DFT results

According to r2SCAN, Zr4PdAs (No. 124) has a g(EF) of 0.83 per eV per atom.

According to r2SCAN, La4AuGa12 (No. 229) has a g(EF) of 0.33 per eV per atom.